r2SCAN predicts that Y8NSe3S3 (space group R-3m) has an E_hull of 49 meV atom⁻¹, a cohesive energy E_c of 5.55 eV atom⁻¹, a N(E_F) of 0.31 per eV per atom, a band-structure Sommerfeld coefficient γ_band of 10.8 mJ/(mol K²) and a density of 5.10 g/cm3.